Simulation summary

GaTeCl in Pnnm, interstitial H
functional: HSE06
transition level (+/-) above E_v: 1.86 eV
transition level (+/-) below E_c: 1.17 eV

rhombohedral YZnPS in R-3m
functional: r²SCAN+rVV10
bulk modulus K: 45 GPa